{"compound": "ScHfIn4", "space_group": "F-43m", "method": "PBEsol", "bulk modulus [GPa]": 83}